AlTa4C3 MAX phase / r²SCAN / unit-cell volume 204.5 Å³ / number of formula units Z 2
cubic Cu2RbCsH4 in F-43m / PBEsol / conventional cell volume 478.4 Å³ / number of formula units Z 4
Ca2Si3B in R32 / PET-MAD-S 1.6 (machine-learned potential) / conventional cell volume (hexagonal axes, 36 atoms) 658.9 Å³
NbNi3Ge2 in P63/mmc / r²SCAN / cell volume V (12 atoms) 154.0 Å³ / volume per atom 12.84 Å³
Ag4Al in Immm / r²SCAN / cell volume V (10 atoms) 168.0 Å³ / volume per atom 16.80 Å³
ZrCoAl5 in P4/mmm / PBEsol / unit cell volume 110.7 Å³ / number of formula units Z 1
monoclinic Ta3W2 in C2/m / r2SCAN+SOC / volume of the conventional unit cell 170.3 Å³ / number of atoms in the cell 10
monoclinic CuK2F2Br2 in C2/m / PBEsol / cell volume V 308.6 Å³ / number of formula units Z 2
tetragonal Zn2AgRu in P4/mmm / r²SCAN / unit cell volume (Z = 1) 56.62 Å³ / volume per atom 14.15 Å³
ScAlN2 in C2/m / PET-MAD-S 1.6 (machine-learned potential) / conventional cell volume 236.9 Å³ / number of atoms in the cell 24
trigonal Pt2Ge3 in P-3m1 / r²SCAN / cell volume (Z = 1) 89.32 Å³ / volume per atom 17.86 Å³
Ni3Sb4 in C2/m / PBEsol / unit-cell volume (14 atoms) 255.1 Å³
CsKIn2Cl6 in R3 / r²SCAN / conventional cell volume (hexagonal axes, 30 atoms) 971.2 Å³
cubic InPdMg2 in F-43m / r²SCAN / cell volume (Z = 4) 291.5 Å³
triclinic RbAlW2O8 (rubidium aluminum tungstate) in P-1 / r²SCAN / volume of the unit cell 172.1 Å³ / number of atoms in the cell 12 / volume per atom 14.34 Å³
YPtAs in P-6m2 / PBEsol / volume of the conventional unit cell 59.21 Å³ / number of atoms in the cell 3 / volume per atom 19.74 Å³